We ran r2SCAN on Al<sub>20</sub>LaV<sub>2</sub> (space group Fd-3m) and found that its unit cell volume is 3034 Å³, its number of atoms in the cell is 184 and its volume per atom is 16.49 Å³.

When PdPt (space group P6<sub>3</sub>/mmc) is calculated with HSE06, the unit cell volume is 59.88 Å³, the number of atoms in the cell is 4 and the volume per atom is 14.97 Å³.

We ran r2SCAN on Pd4Ag5 (space group I4/mmm) and found that its volume of the conventional unit cell (18 atoms) is 290.3 Å³ and its volume per atom is 16.13 Å³.

When B<sub>2</sub>MoO<sub>6</sub> (space group P2<sub>1</sub>) is calculated with r²SCAN+U+rVV10, the unit-cell volume is 214.2 Å³ and the number of formula units Z is 2.

We ran PBE on Mg2Ni3B (space group P4332) and found that its unit-cell volume (Z = 4) is 279.6 Å³.

We ran HSE06 on La<sub>2</sub>N<sub>2</sub>Pt (space group I4/mmm) and found that its unit cell volume is 177.2 Å³ and its number of atoms in the cell is 10.

When BaCl<sub>6</sub>Th (space group P4<sub>2</sub>/m) is calculated with r²SCAN+rVV10, the unit cell volume (16 atoms) is 567.4 Å³ and the volume per atom is 35.46 Å³.

We ran r2SCAN on Ge<sub>3</sub>N<sub>8</sub>TiZr<sub>2</sub> (space group P2<sub>1</sub>/m) and found that its cell volume (Z = 2) is 341.9 Å³.